Computed values

orthorhombic Ti2Zn3Si (space group Cmcm, No. 63) | r²SCAN | density: 6.10 g/cm³ | energy above competing phases: 58 meV/atom | cohesive energy: 3.45 eV/atom | states at Fermi level: 0.41 per eV per atom
monoclinic SrCuAs2O7 (space group P21/c, No. 14) | r²SCAN | electron density of states mass: 17 m_e | effective density of conduction states at 300 K: 1.7e+21 per cm³ | distance to the next conduction band of its spin: 0.00 eV | hole mass: 9.0 m_e | hole density of states mass: 8.1 m_e | effective density of valence states at 300 K: 5.8e+20 per cm³
tetragonal La5Zn4Ge (space group P4/mmm, No. 123) | r²SCAN | resistivity times mean free path along worst axis: 37.1 ×10⁻¹⁶ Ω m²
tetragonal La2YMgN (space group P4/mmm, No. 123) | r²SCAN+rVV10 | plasma frequency: 3.46 eV | rms Fermi velocity: 3.77 ×10⁵ m/s | resistivity times mean free path: 16.3 ×10⁻¹⁶ Ω m² | lowest plasma frequency: 3.12 eV | highest plasma frequency: 3.61 eV | resistivity times mean free path along best axis: 14.7 ×10⁻¹⁶ Ω m²
hexagonal Y3InO (space group P63/mmc, No. 194) | r²SCAN | permittivity at 633 nm (ε1): 0.95 | permittivity at 633 nm (ε2): 12
CuAuSn (space group I4mm) | SevenNet-0 (machine-learned potential) | formation energy: -0.01 eV/atom
Heusler Ru2TiSn (space group Fm-3m, No. 225) | BLYP | volume: 16.3 Å³/atom
PdAg2Al6 (space group Immm) | r²SCAN | field gradient Vzz (Pd): 0.79 ×10²¹ V/m² | field gradient's asymmetry (Pd): 0.75 | quadrupole coupling size (Pd): 12.7 MHz | highest NQR line (Pd): 3.49 MHz | field gradient Vzz (Ag): -0.65 ×10²¹ V/m² | field gradient's asymmetry (Ag): 0.02
trigonal YPt2CuSi2 (space group P-3m1, No. 164) | r²SCAN | width of hyperbolic range: 0.12 eV | mean interband ε2 from 800 to 2500 nm: 18
tetragonal Pt7InBi2P2 (space group I4/mmm, No. 139) | r²SCAN | interband ε2 (0.5 eV): 52 | interband ε2 (0.75 eV): 38 | interband ε2 (1 eV): 34 | interband ε2 (1.25 eV): 36 | interband ε2 (1.5 eV): 39 | interband ε2 (2 eV): 32
rhombohedral FePdPt2 (space group R3m, No. 160) | r²SCAN | states at Fermi level with spin-orbit coupling: 0.77 per eV per atom
zirconia, Fe hopping between interstitial positions, monoclinic, q=0, unpaired electrons: 2 | HSE (remark: this method missed its lab check) | migration barrier (within the (1 0 0) plane): 2.26 eV
orthorhombic CaAlAs (space group Cmcm, No. 63) | r²SCAN | formation energy: -0.91 eV/atom
orthorhombic Na2Pb2(CO3)3 (space group Amm2, No. 38) | HSE | computed band gap: 4.86 eV
BaPd2Ga2 (space group I4/mmm) | r²SCAN | states at the Fermi level per eV per atom of its element (Ba 5d): 0.48 | states at the Fermi level per eV per atom of its element (Pd 4d): 0.26 | states at the Fermi level per eV per atom of its element (Ga 4s): 0.071 | states at the Fermi level per eV per atom of its element (Ga 4p): 0.61
hexagonal Cs2Pb2(CO3)TeF2 (space group P-6m2, No. 187) | HSE | computed least direct gap: 2.07 eV
tetragonal Sr2Pt4In3Ge (space group P-4m2, No. 115) | r²SCAN | field gradient Vzz (Sr): -0.62 ×10²¹ V/m² | field gradient's asymmetry (Sr): 0.42 | quadrupole coupling size (Sr): 4.60 MHz | highest NQR line (Sr): 0.755 MHz | field gradient Vzz (Ge): -2.02 ×10²¹ V/m² | field gradient's asymmetry (Ge): 0.00
Cu2HgSiSe4 (space group I-42m), -4.5% biaxial strain in the (001) plane | PBEsol+D3(BJ) | energy relative to the unstrained cell: 20.98 meV/atom | mean in-plane stress, positive in tension: -3.577 GPa
monoclinic gallium(III) sulfide (space group Cm, No. 8), absolute temperature 600 K | r²SCAN+rVV10 | cubic forces at classical thermal displacements percent of harmonic: 25 | four phonon percent of heat carrying phonons scattering: 20 | tunnelling percent of conductivity: 4
tetragonal LaFe2C2 (space group I4/mmm, No. 139) | GGA-PBEsol | formation energy: -0.33 eV/atom
SrCuO2 (space group Cmcm), -3% biaxial strain in the (010) plane | WC | volume: 13.5 Å³/atom
BaAuZn2Ge (space group I4mm) | PBEsol+SOC | plasma energy (a): 4.7 eV | plasma energy (c): 5.3 eV
AgMgGe2O6 (space group C2/c) | r²SCAN | field gradient Vzz (Ag): 15.3 ×10²¹ V/m² | field gradient's asymmetry (Ag): 0.11 | field gradient Vzz (Mg): -3.44 ×10²¹ V/m² | field gradient's asymmetry (Mg): 0.07 | quadrupole coupling size (Mg): 16.6 MHz | highest NQR line (Mg): 4.97 MHz
ScInTeO6 (space group P321), (11-21) surface | r²SCAN (remark: may be polar) | surface energy: 1.30 J/m2